Simulation summary

Compound, Symmetry, Case, Functional, Result
(114)-oriented Ti4AgGa7Al4 surface, Pmmm, -, r2SCAN, work function 4.29 eV
Cs2LiNd(BO3)2, Pbcm, -, r2SCAN, C44 20.1 GPa; C55 28.3 GPa; C66 26.5 GPa
(10-14)-oriented KYbS2 surface, R-3m, "top layer S, then KYb", r2SCAN, local moment on the ytterbium atoms nearest the surface 0.73 μ_B
ZrBr2Cl6, C2/c, -, r2SCAN+rVV10, E_f -1.22 eV/atom